Simulation summary

When B1 Eu1 N2 (space group R-3c) is calculated with r²SCAN, the Fermi-level DOS projected onto Eu 5d orbitals (per eV per Eu atom) is 0.039, the Fermi-level DOS projected onto Eu 4f orbitals (per eV per Eu atom) is 0.78, the Fermi-level DOS projected onto B 2p orbitals (per eV per B atom) is 0.008 and the Fermi-level DOS projected onto N 2p orbitals (per eV per N atom) is 0.12.